## amorphous Si0.58Y0.37Ti0.05O1.507N0.205
a learned potential results
density: 3.570 g/cm³
number density: 74.213 atoms/nm³
mean coordination of the cations: 4.999

## BaTi2O5 (space group C2/m)
r2SCAN results
electron density of states mass: 1.1 m_e
effective density of conduction states at 300 K: 2.8e+19 per cm³
distance to the next conduction band: 0.18 eV
hole mass: 4.4 m_e
hole density of states mass: 5.8 m_e
effective density of valence states at 300 K: 3.5e+20 per cm³

## HfSi2Zr2 (space group P4/mbm)
r2SCAN results
bulk modulus: 142 GPa

## EuY3 (space group Imm2)
r2SCAN results
plasma frequency: 1.75 eV
rms Fermi velocity: 2.55 ×10⁵ m/s
resistivity times mean free path: 42.5 ×10⁻¹⁶ Ω m²
lowest plasma frequency: 0.56 eV
highest plasma frequency: 2.29 eV
resistivity times mean free path along best axis: 25.5 ×10⁻¹⁶ Ω m²

## ZnIn2SnSb4 (space group I-42m), interstitial Li
a hydrogen-like model (on r²SCAN's band mass) results
remark: a hydrogen-like estimate
defect's donor level, below the conduction-band bottom: 0.00 eV
defect's deepest level, from the nearer band edge: 0.00 eV

## AlCdCuS3 (space group Cm), T = 300 K
r2SCAN results
lattice thermal conductivity: 5.7 W/(m K)
isotopically pure lattice thermal conductivity: 5.7 W/(m K)
lattice thermal conductivity in 100 nm grains: 2.6 W/(m K)
lattice thermal diffusivity: 3.2 mm²/s
isochoric heat capacity: 1.80 MJ/(m³ K)
heat capacity weighted anharmonic linewidth percent of frequency: 3.1

## ScZr4 (space group Imma)
r2SCAN results
states at the Fermi level: 0.86 per eV per atom

## AsFHfO4 (space group C2/m)
r2SCAN results
vibrational free energy (50 K): 73 meV/atom
vibrational free energy (100 K): 71 meV/atom
vibrational free energy (200 K): 62 meV/atom
vibrational free energy (298 K): 45 meV/atom
vibrational free energy (600 K): -40 meV/atom
vibrational free energy (1000 K): -208 meV/atom

## CsScS2O8 (space group P-3m1), on the lattice of RbScS2O8
HSE06+BSE results
binding energy of the lowest direct exciton: 1.370 eV
energy of the lowest bright exciton: 5.266 eV
refractive index at 589 nm with excitons: 1.699
measured: unstrained CsScS2O8 (trigonal, anhydrous alum type, P321): refractive index = 1.558 (single crystal, at 589 nm, in the basal plane)

## Al8Fe6IrNi (space group I4/mmm)
PET-OMat-S (machine-learned potential) results
remark: without LO-TO splitting
highest zone-center phonon: 394 cm⁻¹

## Ni7PtSi8 (space group P-1), neutral Ni vacancy, site 2i at 0.22 0.91 0.13, Ni-rich
r2SCAN results
unrelaxed formation energy: 2.12 eV
change of net moment: 0.0 μB

## (201)-oriented α-tellurium dioxide surface
r2SCAN results
surface energy: 0.47 J/m²

## DyLi3P2 (space group P-3m1)
HSE06 results
remark: 4f levels left out
computed band gap: 0.75 eV

## P-31c Ti6O(10-10) deposited on Fm-3m K2S(111), coincidence cell 2
r²SCAN+rVV10 results
shortest distance across: 2.48 Å
interface dipole: 3.04 eV

## (010)-oriented Fe4MnNi2Pt surface (space group Cm), d_slab = 5.4 Å
HSE06 results
work function: 3.95 eV

## orthorhombic tin tungstate, p-type conduction
HSE06 + SOC results
highest power factor over relaxation time (300 K): 16 ×10¹⁰ W/(m K² s)
highest power factor over relaxation time (600 K): 32 ×10¹⁰ W/(m K² s)
highest power factor over relaxation time (900 K): 41 ×10¹⁰ W/(m K² s)

## C16H12Cl4N2 (space group P21/c)
r²SCAN+rVV10 results
field gradient Vzz (N): -9.39 ×10²¹ V/m²
field gradient's asymmetry (N): 0.27
quadrupole coupling size (N): 4.64 MHz
highest NQR line (N): 3.80 MHz

## R-3m PtCoO2(01-12) contact to Fd-3m ZnRh2O4(110)
r²SCAN+rVV10 with HSE06 band edges results
remark: this method failed a lab check: a barrier's change between two metals on one substrate
electron barrier: 1.68 eV
hole barrier: 1.26 eV

## thorium nitride fluoride (ThNF) (space group R-3m), v_N center
r²SCAN with HSE06 band edges results
zero phonon line (hole capture at charge +1): 1.79 eV
relaxation energy (hole capture at charge +1): 0.56 eV
mean phonon energy (hole capture at charge +1): 50 meV
lower bound on the Huang Rhys factor (hole capture at charge +1): 11.3
classical barrier to nonradiative capture (hole capture at charge +1): 0.67 eV
emission peak if radiative (hole capture at charge +1): 1.23 eV

## amorphous Si82Sr12Mg6 oxide
HSE06 results
remark: a learned potential made the glass
computed gap with tail states: 5.589 eV

## MnZnZr2 (space group P4/mmm)
r2SCAN results
states at the Fermi level per eV per atom of its element (Zr 4d): 0.84
states at the Fermi level per eV per atom of its element (Mn 3d): 1.07
states at the Fermi level per eV per atom of its element (Zn 3d): 0.012

## IrS2SeY4 (space group P2/m)
r2SCAN results
elastic constant (C46): 16.3 GPa

## Pm-3m SmRh(100) contact to Pnma GaO2H(100)
r²SCAN+rVV10 with HSE06 band edges results
remark: this method failed a lab check: a barrier's change between two metals on one substrate; 4f levels left out
electron barrier: 0.36 eV
hole barrier: 5.16 eV

## BaO6Sr2W (space group P21/c)
r²SCAN shifted to the HSE06 gap results
refractive index at long wavelengths: 1.99
electronic permittivity: 3.98
refractive index at 589 nm: 2.05
birefringence at long wavelengths: 0.029
birefringence at 589 nm: 0.033
Abbe number: 27

## BMg2N3Zn (space group P63/mmc)
r2SCAN results
energy above hull: 12 meV/atom
cohesive energy: 4.50 eV/atom
density: 3.27 g/cm³

## (10-10)-oriented LiPSr surface (space group P63/mmc), top layer Li (out of LiP), then P (out of LiP) and 2 Sr, from the bulk band edges
HSE06 results
surface ionization energy: 3.31 eV

## BeCdTe2 (space group Pmn21)
r²SCAN+rVV10 and r²SCAN results
elastic constant (C11): 78.3 GPa
elastic constant (C12): 22.7 GPa
elastic constant (C13): 35.4 GPa
elastic constant (C22): 95.4 GPa
elastic constant (C23): 42.5 GPa
elastic constant (C33): 72.0 GPa

## KY2CuS4 (space group Cmcm)
r2SCAN results
field gradient Vzz (K): 0.69 ×10²¹ V/m²
field gradient's asymmetry (K): 0.62
quadrupole coupling size (K): 1.01 MHz
highest NQR line (K): 0.537 MHz
field gradient Vzz (Y): 1.01 ×10²¹ V/m²
field gradient's asymmetry (Y): 0.33

## moissanite-6H (silicon carbide), +2% (11-20) biaxial strain
WC results
computed band gap: 1.74 eV
measured: unstrained SiC (6H, P63mc): band gap = 3.0 eV (indirect)

## B4Pt6Sr (space group P-3m1)
r2SCAN results
mean Bader charge (Sr): 1.55 e
mean Bader charge (Pt): -0.43 e
mean Bader charge (B): 0.26 e

## InN3W (space group Pmc21)
HSE06 results
computed band gap: 1.73 eV

## C16H18ClNO2S (space group P-1)
r²SCAN+rVV10 results
electrons per atom (filled shells, C 2p): 2.8
band centre from the valence band top (filled shells, C 2p): -4.70 eV
electrons per atom (filled shells, H 1s): 0.7
band centre from the valence band top (filled shells, H 1s): -5.54 eV
electrons per atom (filled shells, O 2p): 4.7
band centre from the valence band top (filled shells, O 2p): -2.97 eV